First-principles data

Formula  Method  Remark  κ_AF(300 K) [W m⁻¹ K⁻¹]  Thermal diffusivity at 300 K [mm²/s]
a-Si-Sr-Zr-Al-O (cation ratio Si:Sr:Zr:Al = 57:22:15:6)  r²SCAN+rVV10  a learned potential made the glass; this method failed its lab check; its conductivities tend to be low  0.679  0.352
amorphous germanium-tellurium-selenium (6 at.% Ge, 34 at.% Te and 60 at.% Se)  r²SCAN+rVV10  a learned potential made the glass; this method failed its lab check; its conductivities tend to be low  0.132  0.108